DFT results

Tl₂Se₃ (dithallium triselenide) (space group C2/c); r²SCAN; conventional cell volume (Z = 4) 576.6 Å³
Co5Ni3 (space group I-4m2); GGA-PBEsol; volume of the unit cell (Z = 2) 166.4 Å³; volume per atom 10.40 Å³
MgCd2STe2 (space group I-4m2); GGA-PBEsol; volume of the conventional unit cell 366.3 Å³; number of atoms in the cell 12; volume per atom 30.53 Å³
Sn₃S₂Se₄ (space group P-3m1); r2SCAN+D3(BJ); unit cell volume (9 atoms) 226.5 Å³
W₅Fe (space group P4/mmm); GGA-PBEsol; conventional cell volume 89.65 Å³; number of atoms in the cell 6
SiO₂ (silicon(IV) oxide) (space group P1); GGA-PBE; unit cell volume (Z = 4) 209.7 Å³
Na₂Mg₃Te₄ (space group P-43m); AM05; unit cell volume 306.3 Å³; number of formula units Z 1; volume per atom 34.04 Å³
ScY2AlN4 (space group P-42m); revTPSS; volume of the conventional unit cell 121.6 Å³; number of formula units Z 1; volume per atom 15.20 Å³
Sc₂CO (space group R-3m); GGA-PBEsol; unit cell volume (hexagonal axes, 12 atoms) 140.0 Å³
WNi (space group P4/mmm); PET-OMat-S (machine-learned potential); volume of the conventional unit cell 26.74 Å³; number of formula units Z 1
Hg4Cd4Se4TeS3 (space group Imm2); MACE-MPA-0+D3(BJ) (machine-learned potential); cell volume 916.2 Å³; number of atoms in the cell 32
Cd₃ZnSTeSe₂ (space group Amm2); B1WC; unit cell volume 431.5 Å³; number of formula units Z 2
Ni₃V₂O₈ (nickel orthovanadate) (space group R-3m); HSE; unit cell volume (hexagonal axes, Z = 3) 415.0 Å³; volume per atom 10.64 Å³
PrBiTe2Cl2 (space group P4mm); MACE-MPA-0+D3(BJ) (machine-learned potential); unit-cell volume 166.6 Å³; number of atoms in the cell 6; volume per atom 27.77 Å³
K₃Fe₂O₃(PO₄) (space group P1); GGA-PBE; unit cell volume 225.4 Å³; number of atoms in the cell 13; volume per atom 17.34 Å³
Ge₃C (space group P3m1); MACE-MPA-0 (machine-learned potential); conventional cell volume (8 atoms) 137.4 Å³; volume per atom 17.18 Å³